Cu$_{2}$CdGeSe$_{3}$S (P1, #1) by HSE06 (remark: doubtful: it includes the strain energy of another functional's geometry) → ΔE$_{mix}$ vs. I$\bar{4}$ Cu$_{2}$CdGeSe$_{4}$ and I$\bar{4}$ Cu$_{2}$CdGeS$_{4}$ 3.224 meV/atom